Simulation summary

At the DFT-r2SCAN level, triclinic MgPd7Au4 (space group P-1, #2) shows a formation energy of -0.2 eV per atom.

According to HSE06 with spin–orbit coupling, electrons in the conduction band of tetragonal Cu2AlBS4 (space group I-4, #82) has a highest power factor over relaxation time (300 K) of 9.1 ×10¹⁰ W/(m K² s), a highest power factor over relaxation time (600 K) of 26 ×10¹⁰ W/(m K² s) and a highest power factor over relaxation time (900 K) of 47 ×10¹⁰ W/(m K² s).

At the DFT-r2SCAN level, monoclinic YCu11Ga (space group C2/m, #12) (remark: metallic, and in good metals electrons carry most of the heat) shows a bulk over shear modulus of 2.80, a longitudinal sound speed of 4.90 km/s, a transverse sound speed of 2.41 km/s, a mean sound speed of 2.71 km/s, a Debye temperature of 342 K and a minimum lattice thermal conductivity of 0.97 W/(m K).

According to r2SCAN+rVV10, orthorhombic Fr2CuCrSe4 (space group Fddd, #70) has a volume of 32 Å³ per atom.